Calculated properties

With r²SCAN+rVV10, we obtain for the (10-14) face of Pb4GeTeS4 in R3m a γ_surf of 0.44 J/m2.